Simulation summary

CuInGeS$_3$ [Ama2, orthorhombic] by DFT-PBEsol -> orientationally averaged effective hole mass (harmonic average) 0.825 mₑ
Zn$_5$MgS$_3$Te$_3$ [P3m1, trigonal] by DFT-r2SCAN -> orientationally averaged effective hole mass (harmonic average) 0.378 mₑ
Li$_4$Si$_2$SeS$_5$ [Cm, monoclinic] by DFT (LDA) -> orientationally averaged effective hole mass (harmonic average) 1.384 mₑ, ΔH$_{mix}$ relative to Li$_2$SiS$_3$ (Cmc21) and Li$_2$SiSe$_3$ (Cmc21) 1.585 meV atom⁻¹
GeSi13 [Cm] by LAK -> orientationally averaged effective hole mass (harmonic average) 0.228 mₑ